Ga2AlP3 (No. 156) by r²SCAN => unit cell volume 244.4 Å³, number of atoms in the cell 12
MgY3N (Pmmm) by r²SCAN => unit cell volume 118.6 Å³, number of formula units Z 1
LiCu2AsSe4 (No. 82) by r2SCAN+rVV10 => unit cell volume 344.8 Å³, number of formula units Z 2
2H-aluminum phosphide by PBE => unit cell volume (4 atoms) 83.50 Å³